DFT results

Within r2SCAN, CaAuAs (space group P6₃/mmc) is found to have a net magnetization of 0.00 Bohr magnetons per atom. Within r2SCAN, Sr₂RuIr₄B₄ (space group Fmmm) is found to have a net magnetization of 0.00 Bohr magnetons per atom. Within PBE, NaTlPtS₂ (space group Cmc2₁) is found to have a net magnetization of 0.00 Bohr magnetons per atom. Within r2SCAN, PbDyBiS₄ (space group Pnma) (remark: 4f moments left out) is found to have a net magnetization of 0.00 Bohr magnetons per atom. Mg₃B₂ (space group P6₃/mmc) was studied in r2SCAN, where its net magnetization equals 0.00 Bohr magnetons per atom. Within r2SCAN, NaCd2 (space group I4/mmm) is found to have a net magnetization of 0.00 Bohr magnetons per atom. ZnVO₃ (space group Pnma) was studied in r2SCAN, where its net magnetization equals 0.20 Bohr magnetons per atom. Within r2SCAN, ZnGa₂SnAs₄ (space group I-4) is found to have a net magnetization of 0.00 Bohr magnetons per atom. Within r2SCAN, PrCuBi2 (space group P4/nmm) (remark: 4f moments left out) is found to have a net magnetization of 0.00 Bohr magnetons per atom. PmNiO₃ (space group Imma) was studied in r²SCAN+U (remark: 4f moments left out), where its net magnetization equals 0.20 Bohr magnetons per atom. NaAgAs2S4 (space group P1) was studied in r2SCAN, where its net magnetization equals 0.00 Bohr magnetons per atom. Within r2SCAN, LiCu₃TiS₄ (space group P-43m) is found to have a net magnetization of 0.00 Bohr magnetons per atom. Within r2SCAN, LiEuGaS₃ (space group Cmcm) (remark: the magnetic order is undecided) is found to have a net magnetization of 1.17 Bohr magnetons per atom. Ca₂BeF₆ (space group C2/c) was studied in r²SCAN+rVV10, where its net magnetization equals 0.00 Bohr magnetons per atom. Nb₃Ga₂ (space group P4/mbm) was studied in r²SCAN+rVV10, where its net magnetization equals 0.00 Bohr magnetons per atom. Sr₃N₂Te (space group P4/mmm) was studied in r2SCAN, where its net magnetization equals 0.00 Bohr magnetons per atom.